Computed values

Task: estimate the r²SCAN+rVV10 result for rhombohedral NaSbTeS (R3m).
Answer: effective hole mass parallel to the ab plane 0.56 m_0 and hole effective mass along c 1.6 m_0

Task: estimate the r²SCAN result for tetragonal ordered Sn0.5Ge0.5O2 (I4_1md).
Answer: effective hole mass parallel to the ab plane 1.3 m_0 and hole effective mass along c 2.1 m_0

Task: estimate the r²SCAN result for LiF3 (R-3m).
Answer: effective hole mass parallel to the ab plane 7.4 m_0 and hole effective mass along c 2.6 m_0

Q: What does r²SCAN+rVV10 give for LiBBr4 (P-42c)?
A: The effective hole mass parallel to the ab plane is 3.2 m_0 and the hole effective mass along c is 1.6 m_0.

Task: estimate the r²SCAN+rVV10 result for KNa2TlCl4 (P2/m).
Answer: m* of holes at 12° from the normal to (001) 0.67 m_0, hole effective mass along [010] 4.4 m_0 and effective hole mass along a direction 12° from the a axis 6.2 m_0

Q: What does r²SCAN give for monoclinic Sr2NaIO6 (P2_1/c)?
A: The hole effective mass along [010] is 8.4 m_0, the m_h* at 3° from [10−1] is 9.4 m_0 and the valence-band hole effective mass at an angle of 22° to the reciprocal axis a* is 14 m_0.

Task: estimate the r²SCAN result for triclinic Bi6MgO20P4 (P-1).
Answer: m_h* at 9° from [111] 3.9 m_0, hole effective mass at 15° from the b axis 5.2 m_0 and m_h* at 18° from [10−1] 7.1 m_0

Q: What does r²SCAN+rVV10 give for triclinic C16H14N2O5 (P-1)?
A: The m_h* (6° from c) is 0.79 m_0 and the valence-band hole effective mass at an angle of 22° to the reciprocal axis a* is 5.0 m_0.

Task: estimate the r²SCAN+rVV10 result for monoclinic Al2Ag2Te3S (C2).
Answer: m* of holes at 24° from the normal to (001) 0.26 m_0, hole effective mass along [010] 0.73 m_0 and effective hole mass along a direction 24° from the a axis 2.4 m_0

Q: What does r²SCAN give for monoclinic BeCdSe2 (Cm)?
A: The hole effective mass along [010] is 0.21 m_0, the m* of holes at 23° from the normal to (001) is 0.95 m_0 and the m_h* at 4° from [10−1] is 7.2 m_0.

Q: What does r²SCAN give for Li3Sc3ZrS8 (R-3m)?
A: The effective hole mass parallel to the ab plane is 0.70 m_0 and the hole effective mass along c is 1.1 m_0.

Q: What does r²SCAN+U give for MnNbMoO6 (P42nm)?
A: The effective hole mass parallel to the ab plane is 1.1 m_0.